* InRuO$_3$ (space group No. 62): TM unit cell volume 225.3 Å³, number of atoms in the cell 20
* RuPtAgAl (space group F-43m): PBEsol unit cell volume (16 atoms) 237.9 Å³, volume per atom 14.87 Å³
* MnFeSi$_4$ (space group No. 64): r²SCAN unit cell volume 603.4 Å³, number of formula units Z 8
* Ti$_6$CoRh$_5$ (space group No. 65): r²SCAN unit cell volume (Z = 2) 348.7 Å³, volume per atom 14.53 Å³